First-principles data

- Ag3CuSb3Se8 (R-3m): r2SCAN energy above hull (E_hull) 66 meV per atom, cohesive energy 2.85 eV per atom, electronic DOS g(E_F) 0.37 per eV per atom, bare Sommerfeld coefficient 12.9 mJ/(mol K²), D_calc 6.49 g/cm³, ΔH_f (incl. SOC) -0.150 eV per atom
- BaFe2Si2 (I4/mmm): PBEsol+DMFT Sommerfeld coefficient 11.070 mJ/(mol K²)
- Bi2FeTiO6 (P1): r2SCAN+U constant-volume heat capacity at 50 K 45 J/(mol K), constant-volume heat capacity at 100 K 97 J/(mol K), constant-volume heat capacity at 200 K 170 J/(mol K), constant-volume heat capacity at 298 K 205 J/(mol K), constant-volume heat capacity at 600 K 236 J/(mol K), constant-volume heat capacity at 1000 K 244 J/(mol K)
- Ba2CaAl2As4 (C2/m): PET-OMAD-S (machine-learned potential) frequency of the lowest Γ-point optical mode (negative values denote imaginary frequencies) 56.16 1/cm, average linear CTE at 300 K 16.37 ×10⁻⁶ K⁻¹, Grüneisen parameter at 300 K 1.369, C_p at 300 K 216.18 J/(mol K), absolute entropy at 298.15 K 330.84 J/(mol K)
- Rb2NaAlAs2 (Ibam): r2SCAN+rVV10 lattice vibrational entropy at 50 K 36.6 J/(mol K), lattice vibrational entropy at 100 K 94.8 J/(mol K), lattice vibrational entropy at 200 K 178.8 J/(mol K), lattice vibrational entropy at 298 K 234.6 J/(mol K), lattice vibrational entropy at 600 K 336.0 J/(mol K), lattice vibrational entropy at 1000 K 412.2 J/(mol K)
- RuIr8 (I4/mmm): r2SCAN energy above hull (E_hull) 0.0 meV per atom, cohesive energy 7.06 eV per atom, electronic DOS g(E_F) 0.72 per eV per atom, bare Sommerfeld coefficient 15.21 mJ/(mol K²), D_calc 21.41 g/cm³, ΔH_f (incl. SOC) -0.039 eV per atom
- Fe3AlSi2 (P4/mmm): r2SCAN constant-volume heat capacity at 50 K 7.2 J/(mol K), constant-volume heat capacity at 100 K 43.2 J/(mol K), constant-volume heat capacity at 200 K 102.0 J/(mol K), constant-volume heat capacity at 298 K 124.8 J/(mol K), constant-volume heat capacity at 600 K 142.8 J/(mol K), constant-volume heat capacity at 1000 K 147.0 J/(mol K)
- Ca12MgZn5 (Immm): r2SCAN energy above hull (E_hull) 15 meV per atom, cohesive energy 2.03 eV per atom, electronic DOS g(E_F) 0.98 per eV per atom, bare Sommerfeld coefficient 41.6 mJ/(mol K²), D_calc 2.39 g/cm³
- Ga4SbAs3 (P-43m): r2SCAN+rVV10 lattice vibrational entropy at 50 K 32.0 J/(mol K), lattice vibrational entropy at 100 K 93.6 J/(mol K), lattice vibrational entropy at 200 K 197.6 J/(mol K), lattice vibrational entropy at 298 K 269.6 J/(mol K), lattice vibrational entropy at 600 K 404.0 J/(mol K), lattice vibrational entropy at 1000 K 504.8 J/(mol K)
- Cu3Sn (Cmcm): r2SCAN energy above hull (E_hull) 30 meV per atom, cohesive energy 3.71 eV per atom, electronic DOS g(E_F) 0.23 per eV per atom, bare Sommerfeld coefficient 2.16 mJ/(mol K²), D_calc 9.15 g/cm³, ΔH_f (incl. SOC) 0.032 eV per atom [experimental value: Cu3Sn (phase not stated): density = 8.9 g/cm³ (298 K); Cu3Sn (ε): formation enthalpy = -30 kJ/mol]
- La2WN4 (Fddd): r2SCAN constant-volume heat capacity at 50 K 33.6 J/(mol K), constant-volume heat capacity at 100 K 71.4 J/(mol K), constant-volume heat capacity at 200 K 113.4 J/(mol K), constant-volume heat capacity at 298 K 135.8 J/(mol K), constant-volume heat capacity at 600 K 161.7 J/(mol K), constant-volume heat capacity at 1000 K 169.4 J/(mol K)
- Pt2Sn (I4/mmm): r2SCAN, harmonic, at constant volume harmonic heat capacity C_V at 298 K (r2SCAN) 72.3 J/(mol K)
- La2YSe3 (Fddd): r2SCAN+rVV10 energy above hull (E_hull) 6 meV per atom, cohesive energy 5.68 eV per atom, electronic DOS g(E_F) 0.56 per eV per atom, bare Sommerfeld coefficient 7.92 mJ/(mol K²), D_calc 6.29 g/cm³
- Eu2SiO3Cl2 (I4/m): r2SCAN constant-volume heat capacity at 50 K 51.2 J/(mol K), constant-volume heat capacity at 100 K 97.6 J/(mol K), constant-volume heat capacity at 200 K 140.0 J/(mol K), constant-volume heat capacity at 298 K 160.0 J/(mol K), constant-volume heat capacity at 600 K 184.8 J/(mol K), constant-volume heat capacity at 1000 K 193.6 J/(mol K)
- InGaBi2 (I-42d): r2SCAN+rVV10 energy above hull (E_hull) 6 meV per atom, cohesive energy 2.71 eV per atom, electronic DOS g(E_F) 0.03 per eV per atom, bare Sommerfeld coefficient 0.32 mJ/(mol K²), D_calc 7.25 g/cm³, ΔH_f (incl. SOC) 0.001 eV per atom
- Er2ScIn3Te6 (C2/m): r2SCAN+rVV10 (remark: 4f levels left out) energy above hull (E_hull) 25 meV per atom, electronic DOS g(E_F) 0.05 per eV per atom, bare Sommerfeld coefficient 1.4 mJ/(mol K²), D_calc 6.48 g/cm³, ΔH_f (incl. SOC) -1.057 eV per atom
- Y8Bi3Te4Se (R-3m): r2SCAN+rVV10 energy above hull (E_hull) 32 meV per atom, cohesive energy 4.91 eV per atom, electronic DOS g(E_F) 0.36 per eV per atom, bare Sommerfeld coefficient 13.4 mJ/(mol K²), D_calc 6.87 g/cm³, ΔH_f (incl. SOC) -1.447 eV per atom
- GaP (P4_2/mnm): r2SCAN constant-volume heat capacity at 50 K 9.8 J/(mol K), constant-volume heat capacity at 100 K 22.4 J/(mol K), constant-volume heat capacity at 200 K 37.8 J/(mol K), constant-volume heat capacity at 298 K 43.6 J/(mol K), constant-volume heat capacity at 600 K 48.2 J/(mol K), constant-volume heat capacity at 1000 K 49.2 J/(mol K) [experimental value: GaP (zincblende, F-43m): heat capacity = 44.1 J/(mol K) (298.15 K)]
- Ca3V2O7 (I4/mmm), constrained to the Sr3V2O7 lattice: PBEsol+DMFT Sommerfeld coefficient 19.00 mJ/(mol K²)
- FeB-type TiSi, under +6.75% shear between [001] and [010]: PBEsol+DMFT Sommerfeld coefficient 1.394 mJ/(mol K²)
- ScRh6SiAs3 (P-6m2): r2SCAN energy above hull (E_hull) 0.0 meV per atom, cohesive energy 5.35 eV per atom, electronic DOS g(E_F) 0.50 per eV per atom, bare Sommerfeld coefficient 13.0 mJ/(mol K²), D_calc 9.29 g/cm³
- KCr3S5 (C2/m): r2SCAN lattice vibrational entropy at 50 K 13.5 J/(mol K), lattice vibrational entropy at 100 K 58.5 J/(mol K), lattice vibrational entropy at 200 K 155.7 J/(mol K), lattice vibrational entropy at 298 K 230.4 J/(mol K), lattice vibrational entropy at 600 K 378.0 J/(mol K), lattice vibrational entropy at 1000 K 490.5 J/(mol K)
- TcAl12 (Im-3): r2SCAN energy above hull (E_hull) 0.0 meV per atom, cohesive energy 3.97 eV per atom, electronic DOS g(E_F) 0.21 per eV per atom, bare Sommerfeld coefficient 6.5 mJ/(mol K²), D_calc 3.35 g/cm³
- NbHgI4 (C2/m): PBEsol+DMFT Sommerfeld coefficient 14.208 mJ/(mol K²)